{"compound": "MgLu2S4 thiospinel", "method": "r2SCAN", "cell volume V (Z = 8) [Å³]": 1313, "volume per atom [Å³]": 23.44}
{"compound": "Cr2SiO4", "space_group": "Fddd", "method": "r2SCAN+U", "volume of the unit cell [Å³]": 615.4, "number of formula units Z": 8}
{"compound": "MnMgGe", "space_group": "I4mm", "method": "r2SCAN", "unit cell volume (6 atoms) [Å³]": 101.3}
{"compound": "WAl4", "space_group": "I4/m", "method": "HISS+SOC", "unit-cell volume (10 atoms) [Å³]": 150.3}
{"compound": "Ga5Co10Mn4Cr", "space_group": "R-3m", "method": "r2SCAN", "volume of the conventional unit cell (hexagonal axes, Z = 3) [Å³]": 691.2}
{"compound": "SrCu2Cd2", "space_group": "C2/m", "method": "r2SCAN", "unit-cell volume [Å³]": 219.2, "number of atoms in the cell": 10}
{"compound": "InW3", "space_group": "P4/nmm", "method": "r2SCAN", "unit cell volume (Z = 2) [Å³]": 140.3}
{"compound": "Pd2TlO4", "space_group": "I41/a", "method": "PBE", "unit cell volume (28 atoms) [Å³]": 352.5}
{"compound": "NbMoTi6", "space_group": "P4/mmm", "method": "PBEsol", "unit cell volume (Z = 1) [Å³]": 130.9}
{"compound": "Co5IrWTa", "space_group": "Amm2", "method": "SG4", "unit cell volume [Å³]": 191.4, "number of atoms in the cell": 16, "volume per atom [Å³]": 11.96}
{"compound": "InCdRbF6", "space_group": "P312", "method": "SevenNet-l3i5 (machine-learned potential)", "cell volume V (Z = 1) [Å³]": 180.9, "volume per atom [Å³]": 20.10}
{"compound": "WSiC2", "space_group": "P63mc", "method": "PBE", "conventional cell volume (8 atoms) [Å³]": 94.19, "volume per atom [Å³]": 11.77}
{"compound": "ordered Zr0.5Ti0.5ZnSi2", "space_group": "P4mm", "method": "r2SCAN", "cell volume V (8 atoms) [Å³]": 120.2, "volume per atom [Å³]": 15.03}
{"compound": "tetragonal bismuth oxychloride", "method": "PET-MAD-S 1.6+D3(BJ) (machine-learned potential)", "unit cell volume (6 atoms) [Å³]": 111.3, "volume per atom [Å³]": 18.54}
{"compound": "Cs2CuF6", "space_group": "Fm-3m", "method": "MACE-MPA-0 (machine-learned potential)", "unit-cell volume (36 atoms) [Å³]": 831.7, "volume per atom [Å³]": 23.10}
{"compound": "cubic GeTe", "space_group": "Fm-3m", "method": "LDA+SOC", "unit-cell volume [Å³]": 203.5, "number of atoms in the cell": 8}
{"compound": "vaesite (nickel disulfide)", "method": "LAK", "volume of the conventional unit cell (Z = 4) [Å³]": 199.2}
{"compound": "Ti2Mo2Ge3Si5", "space_group": "Amm2", "method": "r2SCAN", "unit-cell volume [Å³]": 344.1, "number of atoms in the cell": 24, "volume per atom [Å³]": 14.34}
{"compound": "NpBi2Na3Te6", "space_group": "C2/m", "method": "r2SCAN+rVV10", "unit-cell volume [Å³]": 779.5, "number of formula units Z": 2}
{"compound": "WVHfC2", "space_group": "R3m", "method": "r2SCAN", "cell volume (hexagonal axes, Z = 3) [Å³]": 180.2}
{"compound": "Pd3Pr2Ge5", "space_group": "Ibam", "method": "r2SCAN", "unit cell volume (Z = 4) [Å³]": 769.6, "volume per atom [Å³]": 19.24}
{"compound": "ZnPb6Se7", "space_group": "I4/mmm", "method": "PBEsol", "volume of the conventional unit cell [Å³]": 764.9, "number of atoms in the cell": 28}
{"compound": "tungsten trioxide (WO3)", "space_group": "P6", "method": "r2SCAN+U", "unit cell volume [Å³]": 684.0, "number of formula units Z": 12}
{"compound": "Sr3Sc2O5I2", "space_group": "Cmcm", "method": "r2SCAN", "unit cell volume [Å³]": 973.9, "number of atoms in the cell": 48}
{"compound": "FeBe2B2", "space_group": "Pnnm", "method": "r2SCAN", "volume of the unit cell [Å³]": 81.50, "number of formula units Z": 2}
{"compound": "Sn4ZrS8Se2", "space_group": "P3m1", "method": "PET-OMat-S+D3(BJ) (machine-learned potential)", "unit cell volume (15 atoms) [Å³]": 346.4}
{"compound": "IrZrCa", "space_group": "P4/nmm", "method": "r2SCAN", "unit-cell volume [Å³]": 148.2, "number of atoms in the cell": 6}
{"compound": "AlZrSe", "space_group": "P4/nmm", "method": "PET-OMat-S (machine-learned potential)", "volume of the conventional unit cell (6 atoms) [Å³]": 119.8}
{"compound": "cesium tetrachloroplatinate (Cs2PtCl4)", "space_group": "P4/mmm", "method": "r2SCAN", "unit cell volume (7 atoms) [Å³]": 260.1}
{"compound": "half-Heusler BiPdEr", "method": "r2SCAN", "cell volume (Z = 4) [Å³]": 292.0}
{"compound": "CdRh2Zn", "space_group": "Fm-3m", "method": "HISS", "unit cell volume [Å³]": 236.5, "number of atoms in the cell": 16, "volume per atom [Å³]": 14.78}
{"compound": "ordered K0.5Na0.5NbO3", "space_group": "R3", "method": "PBEsol", "unit cell volume (hexagonal axes, 30 atoms) [Å³]": 377.2, "volume per atom [Å³]": 12.57}